Computed values

Calculations on Na2CdGeSeS3 [Cm] with PBEsol yield a volume of the unit cell (Z = 2) of 344.1 Å³.
With r²SCAN, we obtain for WPO4F [C2/c] a volume of the unit cell (28 atoms) of 370.8 Å³.
With r²SCAN, we obtain for SrYPt10 [Pmmm] a volume of the unit cell (Z = 1) of 220.3 Å³ and a volume per atom of 18.36 Å³.
With PBEsol, we obtain for Ta5Cu4Ge4 [I4/m] a volume of the unit cell (Z = 2) of 380.1 Å³.
Calculations on CaCu5In [I-4m2] with r²SCAN yield a volume of the unit cell of 217.8 Å³, a number of formula units Z of 2 and a volume per atom of 15.56 Å³.
Calculations on FeIrRhGe [F-43m] with MS-PBEl yield a volume of the unit cell of 216.2 Å³, a number of atoms in the cell of 16 and a volume per atom of 13.51 Å³.
With r²SCAN, we obtain for Cd2Si2AsN3 [C2] (remark: doubtful: it relaxed to a cell whose proportions differ from the given one's by over 8%) a volume of the unit cell of 242.0 Å³, a number of atoms in the cell of 16 and a volume per atom of 15.12 Å³.
Calculations on NaTlS2 [Pna21] with r²SCAN+rVV10 yield a volume of the unit cell (Z = 4) of 443.7 Å³ and a volume per atom of 27.73 Å³.
With BLYP, we obtain for Pb2NbIrO6 [Fm-3m] a volume of the unit cell (Z = 4) of 551.0 Å³.
Calculations on Ti5Si [R32] with HISS yield a volume of the unit cell (hexagonal axes, Z = 3) of 286.7 Å³ and a volume per atom of 15.93 Å³.
With r²SCAN, we obtain for B2 VRu [Pm-3m] a volume of the unit cell (2 atoms) of 26.92 Å³.
With PBE, we obtain for ScNiP [Pnma] a volume of the unit cell of 168.4 Å³ and a number of atoms in the cell of 12.
With r²SCAN+rVV10, we obtain for BiC6F3 [P3m1] a volume of the unit cell (Z = 1) of 122.0 Å³.
With TPSS, we obtain for CaRu2As2 [I4/mmm] a volume of the unit cell (Z = 2) of 181.7 Å³.
Calculations on Pt4PdNi7 [P-1] with PET-OMat-S (machine-learned potential) yield a volume of the unit cell of 155.2 Å³ and a number of formula units Z of 1.
With MACE-MPA-0 (machine-learned potential), we obtain for Al2NP [R3m] a volume of the unit cell (hexagonal axes) of 181.9 Å³ and a number of formula units Z of 3.
Calculations on ZrTa2Fe3 [P4/mmm] with r²SCAN yield a volume of the unit cell (6 atoms) of 89.77 Å³ and a volume per atom of 14.96 Å³.
With r²SCAN, we obtain for In5As3Sb2 [I-4m2] a volume of the unit cell (20 atoms) of 622.2 Å³.
With LDA, we obtain for GeSc2Se2Te2 [Imm2] a volume of the unit cell (Z = 2) of 343.6 Å³ and a volume per atom of 24.54 Å³.
With HSE06, we obtain for CaCuO2 [Cmmm] a volume of the unit cell of 93.78 Å³ and a number of formula units Z of 2.
With r²SCAN, we obtain for ordered Sc0.5In0.5N [P3m1] a volume of the unit cell (4 atoms) of 60.09 Å³.
With MACE-MPA-0 (machine-learned potential), we obtain for BSiSbN4 [R3] a volume of the unit cell (hexagonal axes) of 311.8 Å³ and a number of atoms in the cell of 21.
With r²SCAN, we obtain for CaLaNi2Si2 [P-3m1] a volume of the unit cell (Z = 1) of 119.2 Å³.
With PBEsol, we obtain for Sr2MgAlIn2 [Cm] a volume of the unit cell of 335.5 Å³ and a number of formula units Z of 2.
Calculations on LiNbO3-type FeScO3 [R3c] with r²SCAN+U yield a volume of the unit cell (hexagonal axes, Z = 6) of 326.7 Å³.
Calculations on Pb2RuZrO6 [I4/m] with MACE-MPA-0 (machine-learned potential) yield a volume of the unit cell (Z = 2) of 273.2 Å³ and a volume per atom of 13.66 Å³.
With PW91, we obtain for RhGe [Pm-3m] a volume of the unit cell of 29.32 Å³ and a number of atoms in the cell of 2.
With SCAN, we obtain for Nb3Si2 [P4/mbm] a volume of the unit cell (Z = 2) of 159.2 Å³.
With PBE+U, we obtain for EuLa2Ni3Zn [Cmcm] a volume of the unit cell (Z = 4) of 598.4 Å³.
With r²SCAN, we obtain for CaCoRuSi2 [I-4m2] a volume of the unit cell (Z = 2) of 159.0 Å³.
Calculations on Si-III with SCAN yield a volume of the unit cell of 291.0 Å³, a number of atoms in the cell of 16 and a volume per atom of 18.19 Å³.
With OFR2, we obtain for Ga2AlPSb2 [I-4m2] a volume of the unit cell of 307.1 Å³, a number of atoms in the cell of 12 and a volume per atom of 25.60 Å³.